First-principles data

CaAu2Zn10 (Fmmm) by r²SCAN → electrons per atom (filled shells, Au 5d) 9.8, band centre from the Fermi level (filled shells, Au 5d) -5.34 eV, electrons per atom (filled shells, Zn 3d) 10, band centre from the Fermi level (filled shells, Zn 3d) -7.67 eV
Y₂VIr₄Si₃ (#115) by r²SCAN → electrons per atom (filled shells, Y 4d) 2.1, band centre from the Fermi level (filled shells, Y 4d) -2.83 eV, electrons per atom (filled shells, V 3d) 3.9, band centre from the Fermi level (filled shells, V 3d) -2.23 eV, electrons per atom (filled shells, Ir 5d) 8.1, band centre from the Fermi level (filled shells, Ir 5d) -3.50 eV
Y3Sn2Si2 (C2/m) by r²SCAN → electrons per atom (filled shells, Si 3p) 2.9, band centre from the Fermi level (filled shells, Si 3p) -3.87 eV
SrSn (#63) by r²SCAN → electrons per atom (filled shells, Sn 5s) 1.6, band centre from the Fermi level (filled shells, Sn 5s) -7.46 eV, electrons per atom (filled shells, Sn 5p) 3.6, band centre from the Fermi level (filled shells, Sn 5p) -2.16 eV
YPd14Sn (P4/mmm) by r²SCAN → electrons per atom (filled shells, Y 4d) 1.9, band centre from the Fermi level (filled shells, Y 4d) -3.12 eV, electrons per atom (filled shells, Pd 4d) 9.3, band centre from the Fermi level (filled shells, Pd 4d) -2.50 eV, electrons per atom (filled shells, Sn 5s) 1.3, band centre from the Fermi level (filled shells, Sn 5s) -8.23 eV
C₆H₁₄F₄N₂O₂Zr (#2) by r²SCAN+rVV10 → electrons per atom (filled shells, N 2p) 2.8, band centre from the valence band top (filled shells, N 2p) -3.93 eV, electrons per atom (filled shells, H 1s) 0.7, band centre from the valence band top (filled shells, H 1s) -4.60 eV, electrons per atom (filled shells, Zr 4d) 1.5, band centre from the valence band top (filled shells, Zr 4d) -4.00 eV
C₁₃H₉Cu₂N₃O₄ (#7) by r²SCAN+rVV10 → electrons per atom (filled shells, Cu 3d) 9.6, band centre from the valence band top (filled shells, Cu 3d) -1.00 eV, electrons per atom (filled shells, C 2p) 2.4, band centre from the valence band top (filled shells, C 2p) -5.63 eV, electrons per atom (filled shells, O 2p) 4.7, band centre from the valence band top (filled shells, O 2p) -4.49 eV
LiAuCm₄O₈ (#65) by r²SCAN → electrons per atom (filled shells, O 2p) 4.9, band centre from the valence band top (filled shells, O 2p) -3.12 eV